DFT results

bixbyite indium oxide, Si dopant on an In site paired with a Si dopant on an In site | HSE06 hybrid DFT | trap level E_t − E_v (3+/2+) 0.29 eV | trap depth E_c − E_t (3+/2+) 2.32 eV
AlGaO₃ [R32, No. 155], Cr dopant on a Ga site | r2SCAN with HSE06 band edges (remark: further charges may be stable) | trap level E_t − E_v (2+/+) 1.00 eV | trap depth E_c − E_t (2+/+) 5.02 eV | trap level E_t − E_v (+/0) 1.85 eV | trap depth E_c − E_t (+/0) 4.17 eV | trap level E_t − E_v (0/-) 5.99 eV | trap depth E_c − E_t (0/-) 0.04 eV
Cu₃Tb₃Sb₄ [I4̄3d, No. 220], Cu self-interstitial | r2SCAN with HSE06 band edges (remark: 4f levels left out) | trap level E_t − E_v (+/0) 0.57 eV | trap depth E_c − E_t (+/0) 0.01 eV
monoclinic zirconia, O self-interstitial paired with a Ge dopant on a Zr site | r2SCAN meta-GGA | trap level E_t − E_v (2+/+) 0.11 eV | trap level E_t − E_v (+/0) 0.50 eV | trap level E_t − E_v (0/2-) 1.68 eV | trap level E_t − E_v (2-/4-) 3.30 eV
cubic hafnium pyrovanadate [Pa3̄, No. 205], Hf vacancy | r2SCAN with HSE06 band edges | trap level E_t − E_v (+/0) 1.44 eV | trap depth E_c − E_t (+/0) 2.71 eV | trap level E_t − E_v (0/-) 1.73 eV | trap depth E_c − E_t (0/-) 2.42 eV
CaBa₃Si₂ [Ibam, No. 72], Fe dopant on a Ca site | r2SCAN with HSE06 band edges (remark: further charges may be stable) | trap level E_t − E_v (2+/+) 0.20 eV | trap depth E_c − E_t (2+/+) 0.15 eV
o-hafnium oxide [Pca2₁, No. 29], Zr dopant on a Hf site paired with an Al dopant on a Hf site | r2SCAN meta-GGA | trap level E_t − E_v (+/0) -0.12 eV | trap level E_t − E_v (0/-) 0.33 eV
diamond cubic silicon [Fd3̄m, No. 227], C at an interstitial site paired with a substitutional Bi dopant | r2SCAN meta-GGA (remark: the host may rearrange around Bi_Si–C_i(0)) | trap level E_t − E_v (+/0) 0.36 eV
Cd₄TeSe₃ [R3m, No. 160], Li dopant on a Cd site, Wyckoff site 3a, x = 0, y = 0, z = 0.75 | DD-RSH-CAM | trap level E_t − E_v (0/-) 0.09 eV | trap depth E_c − E_t (0/-) 1.23 eV
BeSnP2 [I-42d], Cr on Sn's site | r2SCAN with HSE06 band edges (remark: further charges may be stable) | trap level E_t − E_v (0/-) 0.89 eV | trap depth E_c − E_t (0/-) 0.75 eV
glassy Al₂MgO₄, C at an interstitial site, average over sites | HSE06 hybrid DFT (remark: this method failed its lab check; a learned potential made the glass) | trap level E_t − E_v (2+/0) 3.30 eV | trap depth E_c − E_t (2+/0) 1.87 eV | trap level E_t − E_v (+/-) 3.29 eV | trap depth E_c − E_t (+/-) 1.88 eV | trap level E_t − E_v (-/3-) 4.29 eV | trap depth E_c − E_t (-/3-) 0.88 eV
Cd3BeS4 [P-43m], Al on Be's site | HSE06 hybrid DFT | trap level E_t − E_v (+/0) 2.72 eV | trap depth E_c − E_t (+/0) 0.04 eV
alpha-NaFeO2-type HfSrN₂, O dopant on a N site | r2SCAN with HSE06 band edges (remark: further charges may be stable) | trap level E_t − E_v (+/0) 1.19 eV | trap depth E_c − E_t (+/0) 0.00 eV
glassy Si₂N₂O, Al dopant on a Si site, average over sites | HSE06 hybrid DFT (remark: this method failed its lab check in oxides; a learned potential made the glass; the carrier often lies away from the defect) | trap level E_t − E_v (0/-) 0.91 eV | trap depth E_c − E_t (0/-) 3.77 eV
CaSn(BO3)2 [R-3], Al on Sn's site | r2SCAN with HSE06 band edges (remark: further charges may be stable) | trap level E_t − E_v (0/-) 1.79 eV | trap depth E_c − E_t (0/-) 4.09 eV
AlInSb₂ [I4̄2d, No. 122], Al self-interstitial | r2SCAN+rVV10 with HSE06 band edges | trap level E_t − E_v (+/0) 1.32 eV | trap depth E_c − E_t (+/0) 0.01 eV
ZrMo2O8 [C2/m], interstitial Zr | r2SCAN+rVV10 with HSE06 band edges | trap level E_t − E_v (4+/3+) 2.88 eV | trap depth E_c − E_t (4+/3+) 1.41 eV
HZO (HfZrO₄) [P4̄m2, No. 115], Gd dopant on a Zr site | HSE06 hybrid DFT (remark: 4f levels left out) | trap level E_t − E_v (+/-) 1.12 eV | trap depth E_c − E_t (+/-) 4.84 eV
Be₂MgS₃ [Cc, No. 9], S vacancy, Wyckoff site 4a, x = 0.36, y = 0.23, z = 0.63 | DD-RSH-CAM (remark: further charges may be stable) | trap level E_t − E_v (2+/+) 2.77 eV | trap depth E_c − E_t (2+/+) 2.11 eV | trap level E_t − E_v (+/0) 3.06 eV | trap depth E_c − E_t (+/0) 1.82 eV | trap level E_t − E_v (0/-) 4.70 eV | trap depth E_c − E_t (0/-) 0.18 eV
GeSb2Te4 [R3m], Te on Ge's site | r2SCAN+rVV10 with HSE06 band edges (remark: further charges may be stable) | trap level E_t − E_v (2+/0) 0.14 eV | trap depth E_c − E_t (2+/0) 0.26 eV
calcium pyrotantalate (Ca₂Ta₂O₇) [C2/m, No. 12], Ca vacancy | HSE06 hybrid DFT | trap level E_t − E_v (4+/3+) 0.26 eV | trap depth E_c − E_t (4+/3+) 5.99 eV
AgCuAl2O4 [P-6m2], interstitial H | HSE06 hybrid DFT | trap level E_t − E_v (+/0) 0.75 eV | trap depth E_c − E_t (+/0) 1.59 eV | trap level E_t − E_v (0/-) 1.89 eV | trap depth E_c − E_t (0/-) 0.45 eV
CaB₅O₈(OH)·H₂O [P2₁/c, No. 14], Be dopant on a B site, 4e site (0.09, 0.15, 0.55) | r2SCAN+rVV10 with HSE06 band edges (remark: further charges may be stable) | trap level E_t − E_v (0/-) 1.31 eV | trap depth E_c − E_t (0/-) 6.02 eV
baddeleyite-type TiO2 [P21/c], Ga on Ti's site | HSE06 hybrid DFT | trap level E_t − E_v (+/0) 0.52 eV | trap depth E_c − E_t (+/0) 3.31 eV | trap level E_t − E_v (0/-) 0.58 eV | trap depth E_c − E_t (0/-) 3.25 eV